We ran r²SCAN on orthorhombic ZnPt3O6 in Cmmm and found that its electron density of states mass is 4.7 m_e, its effective density of conduction states at 300 K is 2.5e+20 per cm³, its distance to the next conduction band is 0.05 eV, its hole mass is 0.79 m_e, its hole density of states mass is 4.4 m_e and its effective density of valence states at 300 K is 2.3e+20 per cm³.
We ran r²SCAN on tetragonal ordered SrIn0.5Al3.5 in P-4m2 and found that its mean Bader charge (Sr) is 1.35 e, its mean Bader charge (In) is -0.94 e and its mean Bader charge (Al) is -0.25 e.